Computed values

According to DFT-r2SCAN, HfCu3Zn (P21/m) has a Zn NQCC (absolute value) of 4.12 MHz and a position of the highest-frequency peak in the zinc NQR spectrum of 1.13 MHz.
According to DFT-r2SCAN, MoPt6Cu (P4/mmm) has a Cu NQCC (absolute value) of 3.06 MHz and a position of the highest-frequency peak in the copper NQR spectrum of 1.53 MHz.